According to r2SCAN+rVV10, Sr$_4$Se$_3$S in R-3m has a F$_{vib}$(50 K) of 24 meV per atom, a F$_{vib}$(100 K) of 19 meV per atom, a F$_{vib}$(200 K) of -4 meV per atom, a F$_{vib}$(298 K) of -39 meV per atom, a F$_{vib}$(600 K) of -189 meV per atom and a F$_{vib}$(1000 K) of -447 meV per atom.
At the r2SCAN+rVV10 level, AgHgSI in P2$_1$2$_1$2$_1$ shows a F$_{vib}$(50 K) of 19 meV per atom, a F$_{vib}$(100 K) of 8 meV per atom, a F$_{vib}$(200 K) of -27 meV per atom, a F$_{vib}$(298 K) of -73 meV per atom, a F$_{vib}$(600 K) of -257 meV per atom and a F$_{vib}$(1000 K) of -562 meV per atom.
According to r2SCAN+rVV10, cesium barium bromide (CsBa$_2$Br$_5$) in P2$_1$/c has a F$_{vib}$(50 K) of 13 meV per atom, a F$_{vib}$(100 K) of 4 meV per atom, a F$_{vib}$(200 K) of -31 meV per atom, a F$_{vib}$(298 K) of -77 meV per atom, a F$_{vib}$(600 K) of -265 meV per atom and a F$_{vib}$(1000 K) of -574 meV per atom.
According to r2SCAN+rVV10, PtSe$_2$O$_5$ in C2/c has a F$_{vib}$(50 K) of 68 meV per atom, a F$_{vib}$(100 K) of 65 meV per atom, a F$_{vib}$(200 K) of 54 meV per atom, a F$_{vib}$(298 K) of 35 meV per atom, a F$_{vib}$(600 K) of -58 meV per atom and a F$_{vib}$(1000 K) of -236 meV per atom.
At the r²SCAN level, CaNb2O4 in Pbcm shows a F$_{vib}$(50 K) of 71 meV per atom, a F$_{vib}$(100 K) of 70 meV per atom, a F$_{vib}$(200 K) of 64 meV per atom, a F$_{vib}$(298 K) of 52 meV per atom, a F$_{vib}$(600 K) of -22 meV per atom and a F$_{vib}$(1000 K) of -176 meV per atom.
According to r²SCAN, vanadium cobalt germanide (VCoGe) in F-43m has a F$_{vib}$(50 K) of 45 meV per atom, a F$_{vib}$(100 K) of 43 meV per atom, a F$_{vib}$(200 K) of 32 meV per atom, a F$_{vib}$(298 K) of 12 meV per atom, a F$_{vib}$(600 K) of -91 meV per atom and a F$_{vib}$(1000 K) of -287 meV per atom.
According to r2SCAN+U, hexagonal K2UF6 in P-62m has a F$_{vib}$(50 K) of 41 meV per atom, a F$_{vib}$(100 K) of 38 meV per atom, a F$_{vib}$(200 K) of 24 meV per atom, a F$_{vib}$(298 K) of -1 meV per atom, a F$_{vib}$(600 K) of -117 meV per atom and a F$_{vib}$(1000 K) of -330 meV per atom.
At the r2SCAN+rVV10 level, K2Pd3Se4 in Fddd shows a F$_{vib}$(50 K) of 24 meV per atom, a F$_{vib}$(100 K) of 18 meV per atom, a F$_{vib}$(200 K) of -7 meV per atom, a F$_{vib}$(298 K) of -43 meV per atom, a F$_{vib}$(600 K) of -198 meV per atom and a F$_{vib}$(1000 K) of -463 meV per atom.
According to r²SCAN, Ag$_4$TeS$_5$ in I4/m has a F$_{vib}$(50 K) of 24 meV per atom, a F$_{vib}$(100 K) of 18 meV per atom, a F$_{vib}$(200 K) of -7 meV per atom, a F$_{vib}$(298 K) of -43 meV per atom, a F$_{vib}$(600 K) of -197 meV per atom and a F$_{vib}$(1000 K) of -461 meV per atom.
At the r2SCAN+U level, CuMn2(PO4)3 in P-1 shows a F$_{vib}$(50 K) of 91 meV per atom, a F$_{vib}$(100 K) of 90 meV per atom, a F$_{vib}$(200 K) of 82 meV per atom, a F$_{vib}$(298 K) of 69 meV per atom, a F$_{vib}$(600 K) of -4 meV per atom and a F$_{vib}$(1000 K) of -152 meV per atom.
At the r2SCAN+rVV10 level, monoclinic C6H4LiNO3 in C2/c shows a F$_{vib}$(50 K) of 182 meV per atom, a F$_{vib}$(100 K) of 181 meV per atom, a F$_{vib}$(200 K) of 175 meV per atom, a F$_{vib}$(298 K) of 166 meV per atom, a F$_{vib}$(600 K) of 116 meV per atom and a F$_{vib}$(1000 K) of 11 meV per atom.
According to r2SCAN+rVV10, BaAgTeF in P4/nmm has a F$_{vib}$(50 K) of 21 meV per atom, a F$_{vib}$(100 K) of 13 meV per atom, a F$_{vib}$(200 K) of -15 meV per atom, a F$_{vib}$(298 K) of -55 meV per atom, a F$_{vib}$(600 K) of -221 meV per atom and a F$_{vib}$(1000 K) of -501 meV per atom.
According to r2SCAN+rVV10, 4H-NbSe$_2$ in P-6m2 has a F$_{vib}$(50 K) of 31 meV per atom, a F$_{vib}$(100 K) of 28 meV per atom, a F$_{vib}$(200 K) of 10 meV per atom, a F$_{vib}$(298 K) of -19 meV per atom, a F$_{vib}$(600 K) of -151 meV per atom and a F$_{vib}$(1000 K) of -385 meV per atom.
According to r²SCAN, TaNbO$_2$N$_2$ in C2/m has a F$_{vib}$(50 K) of 71 meV per atom, a F$_{vib}$(100 K) of 70 meV per atom, a F$_{vib}$(200 K) of 61 meV per atom, a F$_{vib}$(298 K) of 45 meV per atom, a F$_{vib}$(600 K) of -39 meV per atom and a F$_{vib}$(1000 K) of -206 meV per atom.
At the r²SCAN level, CF-type CaAl$_2$O$_4$ shows a F$_{vib}$(50 K) of 82 meV per atom, a F$_{vib}$(100 K) of 82 meV per atom, a F$_{vib}$(200 K) of 78 meV per atom, a F$_{vib}$(298 K) of 68 meV per atom, a F$_{vib}$(600 K) of 5 meV per atom and a F$_{vib}$(1000 K) of -132 meV per atom.
At the r²SCAN level, silver scandium fluoride (AgScF$_4$) in P2$_1$/c shows a F$_{vib}$(50 K) of 43 meV per atom, a F$_{vib}$(100 K) of 39 meV per atom, a F$_{vib}$(200 K) of 20 meV per atom, a F$_{vib}$(298 K) of -7 meV per atom, a F$_{vib}$(600 K) of -132 meV per atom and a F$_{vib}$(1000 K) of -355 meV per atom.